When InAlO3 [R3m] is calculated with a learned potential, harmonic, on a structure that the potential relaxed and DFT didn't, the ratio of the lowest phonon gap's upper edge to its lower (1 if there is no gap) by a learned potential is 1, the zero-point energy by a learned potential is 78.0 meV per atom and the vibrational entropy at 298 K by a learned potential is 74.5 J/(mol K).

We ran PET-OMAD, quasi-harmonic to first order, at constant pressure (on a structure that the potential relaxed and DFT didn't) on CaZrN2 [R-3m] and found that its heat capacity at constant pressure at 300 K by a learned potential is 80.8 J/(mol K).